{"formula": "cubic TiW(111) [bcc (111)]/rhombohedral CdCl2(0001)", "xc": "r2SCAN+rVV10", "shortest nearest-neighbour distance across the interface [Å]": 2.44, "interfacial dipole shift [eV]": -0.455}
{"formula": "trigonal PtSe2(0001)/6H SiC(10-10)", "xc": "r2SCAN+rVV10", "shortest nearest-neighbour distance across the interface [Å]": 1.99}
{"formula": "P4/mbm Ta3B2(110) on P42/nmc HfO2(100)", "xc": "r2SCAN+rVV10", "shortest nearest-neighbour distance across the interface [Å]": 1.98, "interfacial dipole shift [eV]": 2.12}
{"formula": "P4/nmm BiOCl(001) on R-3c LaAlO3(01-12)", "xc": "r2SCAN+rVV10", "shortest nearest-neighbour distance across the interface [Å]": 3.13}
{"formula": "bcc K(110)/α-GaGeTe(0001)", "xc": "r2SCAN+rVV10", "shortest nearest-neighbour distance across the interface [Å]": 3.44, "interfacial dipole shift [eV]": -1.45}
{"formula": "Fm-3m Au(100) on Cmcm ZrSi2(010)", "xc": "r2SCAN+rVV10", "shortest nearest-neighbour distance across the interface [Å]": 2.42}
{"formula": "cubic ThN(111)/hexagonal MoTe2(0001)", "xc": "r2SCAN+rVV10", "shortest nearest-neighbour distance across the interface [Å]": 3.34, "interfacial dipole shift [eV]": -0.51}
{"formula": "cubic RuAl(110)/orthorhombic InOF(101)", "xc": "r2SCAN+rVV10", "shortest nearest-neighbour distance across the interface [Å]": 1.86, "interfacial dipole shift [eV]": -0.19}
{"formula": "anti-ThCr2Si2-type Gd2BiO2(101)/hexagonal CdS(10-10)", "xc": "r2SCAN+rVV10", "shortest nearest-neighbour distance across the interface [Å]": 2.27, "interfacial dipole shift [eV]": -2.56}
{"formula": "pyrite-type PdSb2(111)/γ′-Cu3Al(100)", "xc": "r2SCAN+rVV10", "shortest nearest-neighbour distance across the interface [Å]": 2.53}
{"formula": "CsCl-type SmRh(110)/monoclinic GaTe(20-1)", "xc": "r2SCAN+rVV10", "shortest nearest-neighbour distance across the interface [Å]": 2.59, "interfacial dipole shift [eV]": -0.91}
{"formula": "tetragonal Bi2OS2(001)/cubic CoAl2O4(100)", "xc": "r2SCAN+rVV10", "shortest nearest-neighbour distance across the interface [Å]": 2.31, "interfacial dipole shift [eV]": -1.60}
{"formula": "trigonal Ta2C(0001)/orthorhombic KCuO2(110)", "xc": "r2SCAN+rVV10", "shortest nearest-neighbour distance across the interface [Å]": 2.09, "interfacial dipole shift [eV]": 2.37}
{"formula": "Pm-3m BaMoO3(110) on I-42d CdSnP2(110)", "xc": "r2SCAN+rVV10", "shortest nearest-neighbour distance across the interface [Å]": 2.08, "interfacial dipole shift [eV]": -0.95}
{"formula": "α-Ta(110)/δ-ZnCl2(110), coincidence cell 3", "xc": "r2SCAN+rVV10", "shortest nearest-neighbour distance across the interface [Å]": 2.50, "interfacial dipole shift [eV]": -0.487}
{"formula": "Fm-3m Pt(111) on R-3m Sb2Te3(0001)", "xc": "r2SCAN+rVV10", "shortest nearest-neighbour distance across the interface [Å]": 2.53, "interfacial dipole shift [eV]": 1.22}
{"formula": "cementite-type Cr3C(010)/hexagonal AcCl3(10-10)", "xc": "r2SCAN+rVV10", "shortest nearest-neighbour distance across the interface [Å]": 2.31, "interfacial dipole shift [eV]": 0.42}
{"formula": "Pm-3m FeCo(110) on Pmc21 ScAlN2(110) [wurtzite (10-10)]", "xc": "r2SCAN+rVV10", "shortest nearest-neighbour distance across the interface [Å]": 2.00, "interfacial dipole shift [eV]": 2.23}
{"formula": "Im-3m Nb(100) on I41md NbP(001)", "xc": "r2SCAN+rVV10", "shortest nearest-neighbour distance across the interface [Å]": 2.67}
{"formula": "cubic La(100)/hexagonal BeO(10-10)", "xc": "r2SCAN+rVV10", "shortest nearest-neighbour distance across the interface [Å]": 2.63, "interfacial dipole shift [eV]": -0.0663}
{"formula": "cubic Fe(100)/cubic RuSi(100), coincidence cell 2", "xc": "r2SCAN+rVV10", "shortest nearest-neighbour distance across the interface [Å]": 2.28, "interfacial dipole shift [eV]": -0.910}
{"formula": "cubic C(111)/monoclinic MgGeO3(110)", "xc": "r2SCAN+rVV10", "shortest nearest-neighbour distance across the interface [Å]": 1.39}
{"formula": "cubic CuBr(100)/tetragonal InGaP2(001) [zincblende (100)], coincidence cell 4", "xc": "r2SCAN+rVV10", "smallest atom-to-atom distance between the two slabs [Å]": 2.16}
{"formula": "hexagonal NbB2(10-11)/hexagonal Al5C3N(0001)", "xc": "r2SCAN+rVV10", "shortest nearest-neighbour distance across the interface [Å]": 1.82, "interfacial dipole shift [eV]": 1.47}
{"formula": "Fd-3m LaMg2(111) on P63/mmc WSe2(0001)", "xc": "r2SCAN+rVV10", "shortest nearest-neighbour distance across the interface [Å]": 2.86, "interfacial dipole shift [eV]": -1.00}
{"formula": "cubic CeO2(111)/benitoite-type BaTiSi3O9(0001)", "xc": "r2SCAN+rVV10", "shortest nearest-neighbour distance across the interface [Å]": 1.60, "interfacial dipole shift [eV]": -0.757}
{"formula": "CsCl-type PrHg(100)/monoclinic InGa3N4(010) [wurtzite (11-20)]", "xc": "r2SCAN+rVV10", "shortest nearest-neighbour distance across the interface [Å]": 2.25, "interfacial dipole shift [eV]": -1.45}
{"formula": "cubic ScB12(111)/orthorhombic SnS(100)", "xc": "r2SCAN+rVV10", "shortest nearest-neighbour distance across the interface [Å]": 1.94, "interfacial dipole shift [eV]": 1.40}
{"formula": "tetragonal NbP(101)/rhombohedral InF3(01-12)", "xc": "r2SCAN+rVV10", "shortest nearest-neighbour distance across the interface [Å]": 2.04, "interfacial dipole shift [eV]": -1.46}
{"formula": "tetragonal Pt3Ge(101)/TiO2(101) [P4_2/mnm]", "xc": "r2SCAN+rVV10", "shortest nearest-neighbour distance across the interface [Å]": 1.90, "interfacial dipole shift [eV]": 0.66}
{"formula": "C2/m NbSb2(10-1) on Fm-3m ZrO2(111)", "xc": "r2SCAN+rVV10", "shortest nearest-neighbour distance across the interface [Å]": 2.16, "interfacial dipole shift [eV]": 0.49}
{"formula": "tetragonal YSi2(001)/trigonal CuScS2(11-20)", "xc": "r2SCAN+rVV10", "shortest nearest-neighbour distance across the interface [Å]": 2.19, "interfacial dipole shift [eV]": 0.0521}